Y6NiRu5 (space group Immm) by DFT (r2SCAN) → g(EF) 0.53 per eV per atom
LuNiSi2 (space group Cmcm) by DFT (r2SCAN) → Im ε_inter at ħω = 3 eV 15, Im ε_inter at ħω = 5 eV 9.5
VW2NbC4 (space group Cmmm) by DFT (r2SCAN) → E_form -0.2 eV atom⁻¹
Ba2PdSe (space group No. 166) by MACE-MPA-0 (machine-learned potential) → volume 36 Å³ per atom
C26H16CuN4O4 (space group No. 2) by r²SCAN+rVV10 → hull distance 253 meV/atom, atomization energy per atom 5.43 eV atom⁻¹, crystal density 1.62 g/cm3
CaAl4 (space group I4/mmm) by DFT (r2SCAN) → E_form -0.2 eV atom⁻¹
silver fluoroborate (space group No. 62) by DFT (r2SCAN) → first moment of the normalized silver partial phonon density of states 71 1/cm, first moment of the normalized boron partial phonon density of states 897 1/cm, first moment of the normalized fluorine partial phonon density of states 344 1/cm
Mn3FeRu2Ni3Ga3 (space group No. 44) by optB88-vdW → electronic density of states near the Fermi level (within about 0.4 eV) 0.695 states/eV per atom, electron spin polarization in an energy window around EF 47.07 %, largest single-site spin moment (m_max) 2.980 μ_B
Ti2Pd2Cu (space group Cmcm), (001) surface by DFT (r2SCAN) → work function Φ 4.3 eV
Ba2ZrS4 (space group No. 139), V_Ba migration, ion charge: 2, path: the easiest by HSE06 on a learned potential's paths → migration barrier Em 0.80 eV
Ra2CoB6O12 (space group No. 148) by r²SCAN+U → size of the spin moment per cobalt atom with spin-orbit interaction included 2.67 μ_B, total spin magnetization with SOC 3.00 μB per formula unit
CsLiZnS2 (space group No. 119) by hybrid DFT (HSE06) → computed Eg^dir 3.722 eV
rhombohedral KPrS2(10-14)/cubic indium phosphide (110) stack by r²SCAN+rVV10 → work of separation 0.602 J m-2, minimum atom–atom distance between film and substrate 2.65 Å, interface dipole potential step ΔV -1.33 eV
BaAlBi2 (space group No. 129) by r²SCAN+rVV10 → DOS at the Fermi level (SOC included) 0.40 per eV per atom
NaCl-type baria, point defect Na_Ba by r²SCAN with HSE06 band edges → unpaired-spin count for q = +1 0.00, unpaired-spin count for q = 0 1, unpaired-spin count for q = -1 0.00
sulvanite-type copper tantalum telluride, point defect H_i by DD-RSH-CAM → (1+/0) charge transition level above the VBM 0.63 eV, donor ionization energy (1+/0) 1.23 eV, acceptor ionization energy (0/1-) 0.83 eV, (0/1-) charge transition level below the CBM 1.02 eV
ZrOs2 on diamond(001) by r²SCAN with HSE06 band edges (remark: this method failed its lab check) → Schottky barrier to the conduction band 3.72 eV, Schottky barrier to the valence band 1.58 eV
RhSnS4 (space group No. 12) by r²SCAN+rVV10 → Im ε_inter at ħω = 3 eV 14, Im ε_inter at ħω = 5 eV 7.3
TlCr2V3S8 (space group No. 8) by DFT (r2SCAN) → Js 0.18 T
cadmium aluminum sulfide (space group No. 87) by hybrid DFT (HSE06) → E_form -1.0 eV atom⁻¹
Mg2HfZn9 (space group No. 166) by DFT (r2SCAN) → Mg-site Vzz -0.12 ×10²¹ V/m², η of the EFG at Mg 0.00, abs(CQ) for Mg 0.588 MHz, frequency of the uppermost Mg NQR line 0.176 MHz, Hf-site Vzz 8.59 ×10²¹ V/m², η of the EFG at Hf 0.00
SrBePH (space group No. 156) by DFT (PBEsol) → mh* (harmonic average over directions) 0.541 m₀, Hill shear modulus 57.21 GPa, Hill-averaged Young's modulus 134.7 GPa, elastic stiffness coefficient c11 167.4 GPa, elastic stiffness coefficient c12 35.25 GPa
Na3Hg2F8 (space group No. 12) by DFT (r2SCAN) → Hg 5d orbital occupancy per atom 9.7, centroid of the occupied Hg 5d PDOS (EF = 0) -4.45 eV, F 2p orbital occupancy per atom 5.7, centroid of the occupied F 2p PDOS (EF = 0) -2.32 eV
Au2Zn5 (space group C2/c) by DFT (r2SCAN) → spectral width of the indefinite-permittivity range 0.00 eV, mean ε2 over 800–2500 nm (interband only, no Drude term) 53
monoclinic zirconium oxide (space group No. 14), nearest-neighbor Ca_Zr–Ta_Zr pair by hybrid DFT (HSE06) → E_bind (EF at midgap, energy released on pairing) 0.51 eV, E_bind (EF at the CBM, energy released on pairing) 0.13 eV
Tl2MgHfO6 (space group No. 146) by DFT (r2SCAN) → computed direct band gap 1.49 eV, computed band gap including spin-orbit coupling 1.46 eV
MnPtS4 (space group C2/m), at 600 K by r²SCAN+rVV10 → κL 17 W m⁻¹ K⁻¹, κL (isotopically pure) 17 W m⁻¹ K⁻¹, κ_lat (grain size 100 nm) 11 W m⁻¹ K⁻¹, lattice contribution to the thermal diffusivity 7.9 mm²/s, volumetric specific heat at constant volume 2.13 MJ/(m³ K), heat-capacity-weighted mean anharmonic linewidth relative to frequency (%) 0.88
Fe2NiPd (space group No. 65) by EAM (force field) → Hill shear modulus 47.46 GPa, Hill-averaged Young's modulus 128.7 GPa, Poisson's ratio (Voigt–Reuss–Hill average) 0.356, isotropic aggregate VP 4.801 km/s, speed of sound (shear waves, polycrystal) 2.273 km/s, Debye temperature (elastic) 328.0 K
RbTlAsS3 (space group No. 12) by r²SCAN+rVV10 → Rb 4p orbital occupancy per atom 6.0, band center ε_4p − E_VBM of occupied Rb states -10.35 eV, Tl 6s orbital occupancy per atom 1.9, band center ε_6s − E_VBM of occupied Tl states -4.12 eV, Tl 6p orbital occupancy per atom 1.0, As 4s orbital occupancy per atom 1.4
cubic scandium antimonide (100)/monoclinic neodymium diselenide (100) stack by r²SCAN+rVV10 → minimum atom–atom distance between film and substrate 2.69 Å, interface dipole potential step ΔV -0.61 eV
TaRh2 (space group No. 12) by DFT (r2SCAN) → C_abs/V of a small sphere in water (400–700 nm) 7.8 μm²/μm³, C_abs/V of a small sphere in water (700–1350 nm) 3.6 μm²/μm³
cubic magnesium aluminate (100)/mullite-type Bi2Al4O9(001) stack, coincidence cell 3 by r²SCAN+rVV10 → minimum atom–atom distance between film and substrate 1.78 Å